Computed values

Task: estimate the DFT-HSE06 result for Zn8P2SeS3Br2 in P1, #1.
Answer: conventional cell volume 356.0 Å³ and number of atoms in the cell 16

Q: What does MACE-MPA-0 (machine-learned potential) give for AlPO4 in P6222?
A: The conventional cell volume (Z = 3) is 263.6 Å³.

Task: estimate the DFT-r2SCAN result for NaPtF6 in R-3.
Answer: conventional cell volume (hexagonal axes) 341.5 Å³, number of formula units Z 3 and volume per atom 14.23 Å³

Q: What does DFT-r2SCAN give for Li2NiH6 in Fm-3m, #225?
A: The conventional cell volume is 258.5 Å³ and the number of formula units Z is 4.

Task: estimate the DFT (LDA) result for MgTlBiCl6 in P312, #149 (remark: doubtful: it relaxed to a cell whose proportions differ from the given one's by over 8%).
Answer: conventional cell volume 254.3 Å³, number of atoms in the cell 9 and volume per atom 28.26 Å³

Q: What does DFT (LDA) give for SrZn2P2 in P-3m1, #164?
A: The conventional cell volume is 97.20 Å³ and the number of atoms in the cell is 5.

Q: What does DFT-r2SCAN give for La4O5 in P2/m?
A: The conventional cell volume is 172.6 Å³ and the number of formula units Z is 1.

Task: estimate the DFT-r2SCAN result for TiW2Fe in Fm-3m, #225.
Answer: conventional cell volume 233.8 Å³, number of formula units Z 4 and volume per atom 14.61 Å³

Q: What does DFT-r2SCAN give for CuNbSe3 in R-3, #148?
A: The conventional cell volume (hexagonal axes) is 623.4 Å³ and the number of atoms in the cell is 30.

Task: estimate the DFT-r2SCAN result for Ag4Zn3 in I4/mmm, #139.
Answer: conventional cell volume 221.9 Å³ and number of formula units Z 2

Q: What does DFT-r2SCAN give for Hf4SbTe in P4/nmm?
A: The conventional cell volume (12 atoms) is 262.8 Å³.

Q: What does DFT-r2SCAN give for Ru2Rh in P-3m1, #164?
A: The conventional cell volume (6 atoms) is 81.44 Å³.

Task: estimate the BEEF-vdW result for KYS2 in P-3m1, #164.
Answer: conventional cell volume (4 atoms) 107.4 Å³ and volume per atom 26.86 Å³

Q: What does DFT-PBE give for TeP2 in P63/mmc, #194?
A: The conventional cell volume (6 atoms) is 157.9 Å³.

Task: estimate the DFT-HSE06 result for HfPdCu in I4mm.
Answer: conventional cell volume 96.62 Å³ and number of atoms in the cell 6

Q: What does vdW-DF3-opt2 give for ordered InP0.75As0.25 in P3m1, #156?
A: The conventional cell volume is 213.2 Å³ and the number of atoms in the cell is 8.

Task: estimate the MS2 result for Cr7C3 in Pnma.
Answer: conventional cell volume 370.0 Å³ and number of atoms in the cell 40

Task: estimate the vdW-DF2 result for SiGeO4 in I-4, #82.
Answer: conventional cell volume 190.5 Å³ and number of formula units Z 2

Task: estimate the DFT-r2SCAN result for Co2Ir in P-3m1.
Answer: conventional cell volume 73.32 Å³ and number of atoms in the cell 6

Task: estimate the r²SCAN+rVV10 result for NaAgSiS3 in Cc, #9.
Answer: conventional cell volume 535.4 Å³ and number of atoms in the cell 24

Task: estimate the MACE-MPA-0 (machine-learned potential) result for CdSb-type ZnSb.
Answer: conventional cell volume (16 atoms) 408.3 Å³ and volume per atom 25.52 Å³

Q: What does DFT-PBEsol give for NbTi3Si4 in Pmmm, #47?
A: The conventional cell volume (8 atoms) is 115.8 Å³.

Q: What does DFT-r2SCAN give for Sc2IrO6 in P42/mnm, #136?
A: The conventional cell volume (Z = 2) is 209.8 Å³.

Task: estimate the r²SCAN+rVV10 result for CrV2S6 in P2/c, #13.
Answer: conventional cell volume (18 atoms) 328.1 Å³ and volume per atom 18.23 Å³

Q: What does DFT-r2SCAN give for ordered Na0.75Li0.25Cl in Pm-3m, #221?
A: The conventional cell volume (8 atoms) is 167.4 Å³ and the volume per atom is 20.93 Å³.

Task: estimate the DFT-PBE result for wurtzite AlN.
Answer: conventional cell volume 42.69 Å³, number of formula units Z 2 and volume per atom 10.67 Å³

Task: estimate the MS2 result for Zn5InTe6 in R3m, #160.
Answer: conventional cell volume (hexagonal axes, 72 atoms) 2031 Å³ and volume per atom 28.21 Å³

Q: What does DFT-r2SCAN give for YZrPt2 in Amm2, #38?
A: The conventional cell volume (Z = 2) is 163.6 Å³.

Task: estimate the PBE+D3(BJ) result for AuTe2I in Pmma, #51.
Answer: conventional cell volume 246.6 Å³ and number of atoms in the cell 8

Task: estimate the SevenNet-l3i5 (machine-learned potential) result for HgGeBi2 in I-42d.
Answer: conventional cell volume (16 atoms) 592.4 Å³

Task: estimate the DFT-PBEsol result for Ta in Im-3m.
Answer: conventional cell volume 35.39 Å³ and number of atoms in the cell 2

Q: What does DFT-r2SCAN give for LiTaS2 in R3m, #160?
A: The conventional cell volume (hexagonal axes) is 188.3 Å³ and the number of atoms in the cell is 12.